First-principles data

crystal, space group, system, functional, remark, result
P3121 BaZnO2(0001) on Pmn21 Cu3AsS4(110), -, -, r2SCAN+rVV10 with HSE06 band edges, -, VBM of BaZnO₂ relative to Cu₃AsS₄ -0.821 eV; CBM of BaZnO₂ relative to Cu₃AsS₄ 2.19 eV
HfScCoNi, Amm2, -, HSE06, -, S-wave velocity of the polycrystalline material 2.292 km/s; Debye temperature Θ_D from the average sound velocity 305.7 K
monoclinic titanium trisulfide (101̄) grown on cubic cadmium telluride (110), -, -, r2SCAN+rVV10, -, ideal work of separation (W_sep) 0.322 J/m^2; shortest distance across the interface 2.70 angstrom; interface dipole 0.0680 eV
CdBeTe₂, Pna2₁, -, r2SCAN+rVV10, -, lattice vibrational free energy at 50 K 33 meV atom⁻¹; lattice vibrational free energy at 100 K 28 meV atom⁻¹; lattice vibrational free energy at 200 K 5 meV atom⁻¹; lattice vibrational free energy at 298 K -28 meV atom⁻¹; lattice vibrational free energy at 600 K -172 meV atom⁻¹; lattice vibrational free energy at 1000 K -421 meV atom⁻¹
K2UO4, I4/mmm, (001) surface, r2SCAN, -, surface ionisation energy 4.16 eV
wurtz-stannite Cu₂CdSiSe₄, -, n-type carriers, HSE06+SOC, -, thermopower S with 1e+18 carriers/cm³ at room temperature -247 μV K⁻¹; thermopower S with 1e+19 carriers/cm³ at room temperature -90 μV K⁻¹; thermopower S with 1e+20 carriers/cm³ at room temperature -25 μV K⁻¹
Mg₅In₁₂Sn₂, C2/m, -, r2SCAN, -, avg. Bader charge (Mg) 1.41 e; avg. Bader charge (In) -0.52 e; avg. Bader charge (Sn) -0.39 e
Ba₅In₂P₆, Pbam, -, r2SCAN+SOC, -, SOC-induced valence-band spin splitting 0.00 meV; coefficient α of the SOC-induced valence-band spin splitting 0.00 eV Å; conduction-band spin splitting 0.00 meV; coefficient α of the linear-in-k spin splitting in the conduction band 0.00 eV Å
β-Ga₂O₃–β-In₀.₂₅Al₀.₇₅GaO₃ heterointerface (substrate: β-Al₀.₇₅Ga₁.₂₅O₃(001)), -, -, a dielectric-dependent hybrid+SOC, this method failed a lab check: barrier for holes, VBM of β-Ga2O3 relative to β-In0.25Al0.75GaO3 -0.010 eV
Y₄Pd₅Pt, C2/m, -, r2SCAN, -, Y 4d orbital occupancy per atom 1.9; band center ε_4d − E_F of occupied Y states -2.62 eV; Pd 4d orbital occupancy per atom 9.3; band center ε_4d − E_F of occupied Pd states -3.33 eV; Pt 5d orbital occupancy per atom 9.1; band center ε_5d − E_F of occupied Pt states -3.13 eV
Mo₂Ru, I4/mmm, lattice parameters set to Ta₂Ru values, PET-MAD-S 1.6 (machine-learned potential), -, wavenumber of the lowest-lying optical phonon at the Brillouin zone centre (negative if imaginary) 116.3 cm-1
ordered PbI₁.₅Cl₀.₅, P3̄m1, -, r2SCAN+rVV10, -, absolute value of eQV_zz/h at the chlorine nucleus 6.36 MHz; maximum chlorine nuclear quadrupole resonance (NQR) frequency 3.18 MHz